DFT results

We ran r²SCAN on β-CrRbCl3 (remark: not the ground state) and found that its unit-cell volume (Z = 4) is 541.1 Å³. When Pt7MgSr6F42 in #148 is calculated with r2SCAN0, the volume of the conventional unit cell (hexagonal axes) is 2606 Å³ and the number of formula units Z is 3. We ran HISS on Nb2BAs in P63/mmc and found that its unit-cell volume is 116.2 Å³, its number of atoms in the cell is 8 and its volume per atom is 14.52 Å³. When LuOF in #216 is calculated with HSE06, the conventional cell volume is 148.9 Å³ and the number of atoms in the cell is 12.